[r2SCAN+rVV10] a-Si₂₄.₄Zr₆.₅Ca₃.₈Al₃.₄O₄₄.₆N₁₇.₃ (remark: a learned potential made the glass): high-frequency relative permittivity (ε∞) = 3.17, static relative permittivity = 9.41
[r2SCAN+rVV10] a-Ge₁₉.₅Pb₁₄Al₅.₄O₆₁.₁ (remark: a learned potential made the glass): high-frequency relative permittivity (ε∞) = 3.60, static relative permittivity = 12.6
[r2SCAN+rVV10] amorphous Si41Mg31Al28 oxide (remark: a learned potential made the glass): high-frequency relative permittivity (ε∞) = 2.52, static relative permittivity = 6.66
[r2SCAN+rVV10] a-In₂₂.₃Hf₉.₄Zn₄.₇Ga₂.₇O₆₀.₉ (remark: a learned potential made the glass): high-frequency relative permittivity (ε∞) = 4.37, static relative permittivity = 18.9
[r2SCAN+rVV10] a-Ti₁₅.₉Ta₉.₅Zr₆.₃O₆₈.₃ (remark: a learned potential made the glass): high-frequency relative permittivity (ε∞) = 4.93, static relative permittivity = 24.0
[r2SCAN+rVV10] amorphous Si50Al36Ti14 oxide (remark: a learned potential made the glass): high-frequency relative permittivity (ε∞) = 2.66, static relative permittivity = 6.32
[r2SCAN+rVV10] amorphous arsenic-antimony-tellurium (29 at.% As, 20 at.% Sb and 51 at.% Te) (remark: a learned potential made the glass): high-frequency relative permittivity (ε∞) = 18.1, static relative permittivity = 35.9
[r2SCAN+rVV10] amorphous germanium-selenium-sulfur (8 at.% Ge, 36 at.% Se and 56 at.% S) (remark: a learned potential made the glass): high-frequency relative permittivity (ε∞) = 5.23, static relative permittivity = 6.04
[r2SCAN+rVV10] amorphous Hf70Al22Zr8 oxynitride with 30% N (remark: a learned potential made the glass): high-frequency relative permittivity (ε∞) = 5.04, static relative permittivity = 21.1
[r2SCAN+rVV10] a-Y₁₄.₆Si₁₂.₄Al₁₀.₅O₆₂.₅ (remark: a learned potential made the glass): high-frequency relative permittivity (ε∞) = 3.06, static relative permittivity = 10.4
[r2SCAN+rVV10] melt-quenched amorphous Si0.91Ca0.09O1.184N0.484 (remark: a learned potential made the glass): high-frequency relative permittivity (ε∞) = 2.72, static relative permittivity = 6.01